First-principles data

| compound | space group | method | remark | alloy formation enthalpy from the Pm-3m parent compounds YCd and LuCd [meV/atom] |
|---|---|---|---|---|
| Y2LuCd3 | P-3m1, no. 164 | r²SCAN+rVV10 | doubtful: it includes the strain energy of another functional's geometry | 0.235 |